Computed values

crystal  space group  method  remark  total-energy difference E − E(ordered I-4) [meV atom⁻¹]
Cu2ZnGeTe4  Aem2, #39  DFT-HSE06  doubtful: it includes the strain energy of another functional's geometry  64.25